DFT results

tetragonal silicon carbide (SiC) (#136) was studied in r²SCAN, where its unit-cell volume equals 85.98 Å³ and its number of atoms in the cell equals 8. tetragonal ZnRhHf2 (#123) was studied in GGA-PBEsol, where its volume of the conventional unit cell equals 68.50 Å³ and its number of formula units Z equals 1. Within MACE-MPA-0 (machine-learned potential), monoclinic Os2S5 (#12) is found to have a cell volume of 285.4 Å³ and a number of atoms in the cell of 14. Within r²SCAN, trigonal NbTaC2 (#164) is found to have a cell volume of 47.16 Å³ and a number of formula units Z of 1. In4AlAs5 (R3m) was studied in r²SCAN, where its cell volume V (hexagonal axes, 30 atoms) equals 819.5 Å³ and its volume per atom equals 27.32 Å³. Within PET-MAD-S 1.6 (machine-learned potential), AgHgAsS3 (Cc) is found to have a volume of the conventional unit cell (24 atoms) of 547.1 Å³ and a volume per atom of 22.80 Å³. Within r2SCAN+rVV10, orthorhombic SnIn2MgN4 (#31) is found to have a unit cell volume of 234.1 Å³, a number of formula units Z of 2 and a volume per atom of 14.63 Å³. Within GGA-PBE, orthorhombic BaAg2GeSe4 (#23) is found to have a cell volume V (16 atoms) of 446.7 Å³. Within r²SCAN, trigonal V3TiPt6Te3Se9S8 (#143) is found to have a unit cell volume (Z = 1) of 688.8 Å³. Within GGA-PBEsol, tetragonal MnRbSe2 (#119) is found to have a unit cell volume (Z = 2) of 214.7 Å³. LiAl3 (Cmmm) was studied in HSE, where its conventional cell volume equals 130.9 Å³, its number of formula units Z equals 2 and its volume per atom equals 16.36 Å³. rhombohedral BiSnNi (#166) was studied in rVV10, where its unit cell volume (hexagonal axes) equals 434.3 Å³ and its number of formula units Z equals 6.